First-principles data

When Li2TeBr6 [P-31m, No. 162] is calculated with r2SCAN+rVV10, the effective hole mass parallel to the ab plane is 2.2 mₑ and the hole eff. mass (c direction) is 1.0 mₑ.

When Ti8O2N3 [C2/m, No. 12] is calculated with DFT (r2SCAN), the cell volume per atom is 11 A^3/atom.

We ran r2SCAN+rVV10 on an Al (100) contact to 1L SnO and found that its unrelaxed work of adhesion is 0.511 J m-2, its sheet-to-surface distance is 2.605 Å, its contact work function is 4.392 eV and its vacuum-level shift ΔE_vac upon sheet adsorption is -0.537 eV.

We ran r2SCAN+U shifted to the HSE06 gap on CrNaAs2O7 [C2, No. 5] and found that its n (λ = 589 nm, E at 19° to a) is 1.80, its 589 nm refractive index for polarization 31° off the c-axis is 1.83 and its RI at 589 nm (along b) is 1.85.

When V_O migration in orthorhombic lanthanum scandate [Pnma, No. 62] (ion charge: -2, path: the easiest) is calculated with r2SCAN on a learned potential's paths, the migration energy barrier is 0.54 eV.

When an O monovacancy in Mo2InBi3O12 [C2/c, No. 15] (site 8f at 0.1 0.04 0.72) is calculated with hybrid DFT (HSE06) (remark: further charges may be stable), the E(+2/0) - E_VBM is 3.28 eV.

We ran r2SCAN+rVV10 on ThYCs2S4 [P2/m, No. 10] and found that its formation energy from the elements is -2.1 eV per atom.

When Ag2NaF4 [I4_1/amd, No. 141] is calculated with DFT (r2SCAN), the ε′(633 nm) is 2.7 and the imaginary relative permittivity (2nk) at 633 nm is 0.26.

When PbNd3N [Pm-3m, No. 221] is calculated with hybrid DFT (HSE06) (remark: doubtful: the cells may be in different spin or electronic states, so their differences needn't come from the stated change), the cell volume per atom is 27 A^3/atom.

We ran hybrid DFT (HSE06) on AlGa2Cu3 [P4/mmm, No. 123] and found that its theoretical E_gap is 0.0 eV.

When Pm-3m Cu3Au (111) on a C2/m MnPS3 (001) substrate is calculated with r2SCAN+rVV10, the d_min (film–substrate) is 2.45 Å and the potential step due to the interface dipole is 0.29 eV.

When α-V2O5 [Pmmn] is calculated with r2SCAN+rVV10, the C44 is 42.5 GPa, the C55 is 35.4 GPa and the C66 is 45.3 GPa.

We ran r2SCAN+rVV10 on Ia-3 Lu2O3(110) on Fm-3m Au(110) (remark: this method missed its lab check) and found that its film's out-of-plane static permittivity is 12.4.

When C19H14FN3O3 [P-1] is calculated with r2SCAN+rVV10, the mean Bader effective charge Q_B of C is 0.21 e, the mean Bader effective charge Q_B of H is 0.10 e, the mean Bader effective charge Q_B of O is -0.78 e, the mean Bader effective charge Q_B of N is -0.80 e and the mean Bader effective charge Q_B of F is -0.70 e.

When PbNa6I8 [Fm-3m, No. 225] is calculated with r2SCAN+rVV10, the minimum sodium–iodine bond distance d_min is 3.20 Å and the minimum lead–iodine bond distance d_min is 3.23 Å.

When TiCdCu2S4 [I-42m, No. 121] is calculated with PBEsol+DMFT, the max. long-lived d moment (PM state) is 0.014 μ_B and the max. d-shell μ_inst is 1.474 μ_B.

When Ge2V2O7 [C2/c] (at 300 K) is calculated with r2SCAN+U, the phonon frequency below which 50% of the heat is carried for a grain size of 100 nm is 69 cm⁻¹ and the phonon frequency below which 90% of the heat is carried for a grain size of 100 nm is 254 cm⁻¹.

When Zn8ScY3 [R3m, No. 160] is calculated with DFT (r2SCAN), the free-carrier plasma frequency is 3.60 eV, the Fermi-surface rms average of v_F is 4.00 ×10⁵ m/s, the λ × ρ_0 is 16.4 ×10⁻¹⁶ Ω m², the minimum plasma energy ħω_p is 3.47 eV, the highest plasma frequency ω_p in any direction is 3.66 eV and the resistivity scaling figure of merit ρλ for the best axis is 15.5 ×10⁻¹⁶ Ω m².

When Pd4Ti3Sb4 [I-42m, No. 121] is calculated with DFT (r2SCAN) (remark: signs depend on the cell's orientation), the piezoelectric matrix element d14 (strain-charge form) is -3.2 pC/N and the piezoelectric matrix element d36 (strain-charge form) is -3.0 pC/N.

When Ga4ZnCaO8 [F-43m, No. 216] is calculated with GFN1-xTB (tight binding), the cell volume per atom is 11 A^3/atom.

We ran hybrid DFT (HSE06) on Au vacancy in BaAu2P4 [Fddd] and found that its E(0/-1) - E_VBM is 0.00 eV and its E_CBM - E(0/-1) is 0.69 eV.

We ran r2SCAN with HSE06 band edges on Ge on P's site in α-FeP4 [P21/c] (site 4e at 0.07 0.72 0.86) and found that its ZPL of the conduction-band-to-defect transition (initial charge state 0) is 1.23 eV, its Franck-Condon shift d_FC for capture of an electron by a center of charge 0 is 0.32 eV, its ⟨ħω⟩ (e⁻ capture, initial q = 0) is 37 meV, its lower bound on the electron–phonon coupling strength (Huang–Rhys S) for electron capture at defect charge 0 is 8.4, its classical electron capture barrier for charge state 0 is 0.66 eV and its photoluminescence peak energy for radiative recombination of a conduction-band electron with the defect in charge state 0 is 0.91 eV.

We ran DFT (r2SCAN) on Cu5Pt4Ni2 [P2/m, No. 10] and found that its formation energy from the elements is -0.1 eV per atom.

When ScAsS [Pnma] is calculated with r2SCAN+rVV10, the incompressibility is 99 GPa.